DFT results

Task: estimate the DFT-r2SCAN result for Ba3AgF7 (space group #63).
Answer: electron DOS effective mass 0.62 m0, 300 K effective density of conduction-band states NC 1.2e+19 per cm³, ΔE to next CB 1.79 eV, effective mass of holes 5.2 m0, DOS effective mass m*_DOS (holes) 11 m0 and valence-band effective DOS at room temperature 9.1e+20 per cm³

Q: What does r2SCAN+U+rVV10 give for RbNaFeBr4 (space group P21)?
A: The electron DOS effective mass is 23 m0, the 300 K effective density of conduction-band states NC is 2.8e+21 per cm³, the separation between the lowest conduction band and the next one of the same spin is 0.16 eV, the effective mass of holes is 11 m0, the DOS effective mass m*_DOS (holes) is 8.6 m0 and the valence-band effective DOS at room temperature is 6.3e+20 per cm³.